NaBr(100) [Fm-3m]/CuRhO2(01-12) [R-3m] interface by r²SCAN+rVV10 with HSE06 band edges => ΔE_v (NaBr relative to CuRhO2) -2.18 eV, ΔE_c (NaBr relative to CuRhO2) 0.865 eV
CoNi4Cu3 [Cmmm] by r²SCAN+rVV10 (remark: doubtful: it includes the strain energy of another functional's geometry) => formation energy from the elements 0.06 eV atom⁻¹
BaSr5O6 [C2/m, no. 12] by DFT (r2SCAN) => occupation n_5p per Ba atom 5.9, barycentre of the filled part of the Ba 5p band referenced to the valence band edge E_v -10.50 eV, occupation n_2p per O atom 5.4, barycentre of the filled part of the O 2p band referenced to the valence band edge E_v -0.82 eV
Ba2SrZn3 [P4/mmm, no. 123] by DFT (r2SCAN) => K_0 25 GPa
Ag2ZnNiF6 [P-1] by r²SCAN+U (remark: has imaginary modes) => lowest phonon frequency ω_min (imaginary shown as negative) -25 cm^-1, upper limit of the phonon spectrum 518 cm^-1
AgCd2AlO4 [I-42m, no. 121], lithium on the cadmium site by r²SCAN with HSE06 band edges (remark: further charges may be stable) => number of unpaired spins in charge state 0 1, number of unpaired spins in charge state -1 0.00
Y3PdCd2 [P4/mmm, no. 123] by PET-OMat-S (machine-learned potential) (remark: without LO-TO splitting) => top zone-centre optical mode 163 cm^-1
BaTiO3 [P2_1/m, no. 11] by DFT (r2SCAN) => c_v at 298 K 0.417 J/(g K)
Co2Pd2Pt5 [P-1, no. 2] by DFT (r2SCAN) => avg. Bader vol. (Co) 10.2 Å3, avg. Bader vol. (Pd) 14.2 Å3, avg. Bader vol. (Pt) 16.3 Å3
C12H16N2O2S [P-1] by r²SCAN+rVV10 => energy above hull (E_hull) 211 meV per atom, E_coh 4.64 eV atom⁻¹, volumetric mass density 1.42 g/cm^3
C54 TiSi2 [Fddd], dilute As solute by DFT (r2SCAN) (remark: it replaces Si) => enthalpy of solution at saturation 0.45 eV, change in volume on solute incorporation 2.2 Å³ per solute atom
WBe22 [Fd-3m, no. 227] by DFT (r2SCAN) => theoretical band-gap energy (incl. SOC) 0.00 eV; vs measured: band gap 0 eV (cubic, like Be22Re, a metal, no gap)
Mg4Nb2O9 [P63/m] by DFT (r2SCAN) (remark: doubtful) => directionally averaged hole effective mass (harmonic mean) 1.976 mₑ
BaAsF5 [P-1, no. 2] by DFT (r2SCAN) => density-of-states mass of conduction electrons 4.3 mₑ, effective density of states in the conduction band at 300 K 2.3e+20 per cm³, splitting between the lowest and second-lowest conduction bands 0.04 eV, hole effective mass 11 mₑ, density of states effective mass of holes 13 mₑ, VB effective density of states at 300 K 1.2e+21 per cm³
MoH2 [Fm-3m, no. 225], spin-orbit: if heavy by linear response in r²SCAN => λ 0.98
AgHfTeO6 [C2/c] by DFT (r2SCAN) => paramagnetic Curie temperature θ_p -92 K